Computed values

compound; space group; functional; result
CuS; P42/mmc; PBEsol; "unit cell volume 69.48 Å³; number of atoms in the cell 4"
tetragonal ZrNbGe; P4/nmm; r2SCAN; "unit cell volume (6 atoms) 112.0 Å³; volume per atom 18.66 Å³"
RuPt3Cu2Al6; I4mm; TM; "unit cell volume 324.6 Å³; number of formula units Z 2"
orthorhombic Be2TeO; Cmmm; PBEsol; "unit cell volume 225.7 Å³; number of atoms in the cell 16; volume per atom 14.11 Å³"
orthorhombic CuIrSnSe4; Imma; MACE-MPA-0 (machine-learned potential); "unit cell volume 621.3 Å³; number of atoms in the cell 28"
TiRu3; Pm-3m; r2SCAN; unit cell volume (Z = 1) 55.96 Å³
rhombohedral AlBPSb; R3m; PBEsol+D3(BJ); "unit cell volume (hexagonal axes, 12 atoms) 229.3 Å³; volume per atom 19.11 Å³"
hexagonal Na3Li3BeO4; P6_3mc; r2SCAN; "unit cell volume 209.7 Å³; number of atoms in the cell 22"
tetragonal YNi2Ga2; I4/mmm; r2SCAN+rVV10; "unit cell volume 159.6 Å³; number of formula units Z 2"
Au2CdGeSe2Te2; Fmm2; r2SCAN; unit cell volume (32 atoms) 921.6 Å³
karelianite (divanadium trioxide); -; r2SCAN+rVV10; unit cell volume (hexagonal axes, 30 atoms) 294.6 Å³
cubic Ca2HgSi; Fm-3m; PBEsol; "unit cell volume 384.2 Å³; number of formula units Z 4; volume per atom 24.01 Å³"